First-principles data

Crystal & Space group & Theory & Remark & Magnetic moment [μB per formula unit] \\
\hline
Th₃PbSb₂ & P3̄m1 & DFT-PBEsol & - & 0.00 \\
NiIn2S4 & C2/m & PBEsol+U+SOC & - & 0.00 \\
Fe2PtNi9 & P4/mmm & DFT-PBEsol & another spin order may be lower & 11.16 \\
Li₆NH₃ & Pm3̄n & DFT-PBE & - & 0.00 \\
Ag₂HgSnSe₄ & Pc & r²SCAN+rVV10 & - & 0.00 \\
NaCu₂AuCl₈ & P2/m & r²SCAN+rVV10 & - & 0.00 \\
LiMnVS₃ & R3c & DFT-r2SCAN & - & 0.00 \\
Co₅CuSn₂ & Pmm2 & DFT-PBE & another spin order may be lower & 4.92 \\